Computed values

## BiCoMn₂O₆ in Pmc2₁
r2SCAN+U+rVV10 results
remark: the magnetic order is undecided
magnetic moment: 0.00 μB/formula unit

## SrVHO₂ in P4/mmm
DFT-r2SCAN results
total magnetic moment per formula unit: 0.00 μB